Simulation summary

La₃Al₂Tl₂Sn₂ [Cm] was studied in PBEsol, where its unit cell volume (18 atoms) equals 491.8 Å³ and its volume per atom equals 27.32 Å³.
Within MACE-MPA-0 (machine-learned potential), Ba₂SiMnS₆ [P3̄m1] is found to have a volume of the unit cell of 226.0 Å³, a number of formula units Z of 1 and a volume per atom of 22.60 Å³.
CrRu3 [Imm2] was studied in r²SCAN, where its cell volume equals 104.3 Å³, its number of formula units Z equals 2 and its volume per atom equals 13.04 Å³.
Na₃Ag₃Sb₂ [R3̄m] was studied in r²SCAN, where its unit cell volume (hexagonal axes) equals 620.6 Å³, its number of formula units Z equals 3 and its volume per atom equals 25.86 Å³.
GdNiSn4Ge2 [R-3m] was studied in PBEsol, where its volume of the unit cell (hexagonal axes, 24 atoms) equals 552.1 Å³ and its volume per atom equals 23.00 Å³.
Within LDA, K2ScRuO6 [Fm-3m] is found to have a conventional cell volume of 481.5 Å³ and a number of formula units Z of 4.
Within PET-OMat-S (machine-learned potential), BiHf₅N₄ [C2/m] is found to have a cell volume (20 atoms) of 322.6 Å³.
Within r²SCAN, Cs₃Nd(PO₄)₂ [P2₁/m] is found to have a volume of the unit cell of 479.6 Å³ and a number of atoms in the cell of 28.
Within vdW-DF2, tetragonal WSi2 [I4/mmm] is found to have a unit cell volume of 86.82 Å³ and a number of atoms in the cell of 6.
Rb₄CaCd₃Cl₁₂ [Im3̄m] was studied in r²SCAN+rVV10, where its unit cell volume (40 atoms) equals 1134 Å³ and its volume per atom equals 28.34 Å³.
stannite-type copper cadmium tin selenide was studied in PET-OMAD-S+D3(BJ) (machine-learned potential), where its cell volume equals 370.6 Å³ and its number of formula units Z equals 2.
Within r²SCAN+rVV10, Ra₃Sn₂S₇ [P2₁/c] is found to have a unit cell volume of 1461 Å³, a number of atoms in the cell of 48 and a volume per atom of 30.43 Å³.
Mn₂RuRh₉ [P4/mmm] was studied in r²SCAN, where its unit cell volume equals 164.5 Å³, its number of formula units Z equals 1 and its volume per atom equals 13.71 Å³.
Within r²SCAN, SrPbO3 [I4/mcm] is found to have a volume of the conventional unit cell (20 atoms) of 297.1 Å³ and a volume per atom of 14.86 Å³.
cebaite Ba₃Ce₂(CO₃)₅F₂ was studied in r²SCAN+U, where its volume of the conventional unit cell equals 1435 Å³ and its number of formula units Z equals 4.
Within PBE+D3(BJ), GaS (gallium(II) sulfide) [P6̄m2] is found to have a conventional cell volume of 173.4 Å³ and a number of atoms in the cell of 8.